Simulation summary

NiCu5 (Cmmm) by r²SCAN => elongation of the equilibrium shape 1, flatness of the equilibrium shape 1.06, mean surface energy of the equilibrium shape 1.771 J/m², formation energy of a 5 nm particle 0.173 eV per atom, sphericity of the equilibrium shape 0.93
RuAs (Pnma) by r²SCAN => elongation of the equilibrium shape 1.07, flatness of the equilibrium shape 1.08, share of the equilibrium shape on its main form of face 23 %, mean surface energy of the equilibrium shape 1.197 J/m², formation energy of a 5 nm particle -0.161 eV per atom, sphericity of the equilibrium shape 0.94
MnNi4 (No. 87) by r²SCAN => elongation of the equilibrium shape 1.01, flatness of the equilibrium shape 1, mean surface energy of the equilibrium shape 2.146 J/m², formation energy of a 5 nm particle 0.081 eV per atom, sphericity of the equilibrium shape 0.94
SrMg6Zn3 (No. 11) by r2SCAN+rVV10 => elongation of the equilibrium shape 1.04, flatness of the equilibrium shape 1.02, share of the equilibrium shape on its main form of face 20 %, mean surface energy of the equilibrium shape 0.86 J/m², formation energy of a 5 nm particle 0.061 eV per atom, sphericity of the equilibrium shape 0.95
SnTaO3 (No. 5) by r²SCAN (remark: with most of the surface rearranged) => elongation of the equilibrium shape 1.11, flatness of the equilibrium shape 1.561, share of the equilibrium shape on its main form of face 22 %, mean surface energy of the equilibrium shape 0.63 J/m², formation energy of a 5 nm particle -2.273 eV per atom, sphericity of the equilibrium shape 0.90